First-principles data

compound; space group; method; remark; result
triclinic NbBr5; P-1, #2; rVV10; -; unit-cell volume (Z = 2) 370.2 Å³
V2O5; Pnma; r2SCAN meta-GGA; -; "unit-cell volume (Z = 4) 360.1 Å³; volume per atom 12.86 Å³"
orthorhombic InAl3P2As2; Pmm2, #25; PET-OMat-S (machine-learned potential); -; "unit-cell volume 187.6 Å³; number of formula units Z 1"
rhombohedral Fr2KAl3F12; R-3m, #166; r2SCAN meta-GGA; -; unit-cell volume (hexagonal axes, Z = 3) 832.1 Å³
tetragonal K3Ca2Cl7; I4/mmm, #139; DFT (PBEsol); -; "unit-cell volume (24 atoms) 732.7 Å³; volume per atom 30.53 Å³"
orthorhombic TaAu2; Immm, #71; r2SCAN meta-GGA; -; "unit-cell volume 102.8 Å³; number of formula units Z 2"
tetragonal Ca3ZnO4; I4/mmm, #139; MACE-MPA-0 (machine-learned potential); -; "unit-cell volume 209.8 Å³; number of formula units Z 2; volume per atom 13.11 Å³"
rhombohedral InZn3GaSe6; R3m, #160; BEEF-vdW; -; "unit-cell volume (hexagonal axes) 841.5 Å³; number of atoms in the cell 33; volume per atom 25.50 Å³"
orthorhombic Co5Si3; Cmmm, #65; DFT (PBEsol); -; "unit-cell volume 164.0 Å³; number of atoms in the cell 16"
C12H6CdF2N2O4; C2/c; r2SCAN+rVV10; -; unit-cell volume (Z = 4) 1110 Å³
TiNi6Ge3Si3; P-6m2; DFT (PBEsol); -; "unit-cell volume 159.7 Å³; number of formula units Z 1"
triclinic Au2CmBr5; P-1, #2; r2SCAN+rVV10; -; "unit-cell volume 473.1 Å³; number of atoms in the cell 16"
tetragonal PbTiO3; P4mm; DFT-LDA; doubtful: it relaxed to a cell whose proportions differ from the given one's by over 8%; "unit-cell volume 60.40 Å³; number of formula units Z 1"
trigonal Ga5InAs6; P3m1, #156; r2SCAN meta-GGA; -; unit-cell volume (12 atoms) 284.3 Å³
monoclinic MoVS4; P2/m, #10; rVV10; -; "unit-cell volume 107.9 Å³; number of formula units Z 1"
tetragonal Zn2CoF6; P4_2/mnm, #136; r2SCAN+U; -; "unit-cell volume 208.6 Å³; number of atoms in the cell 18"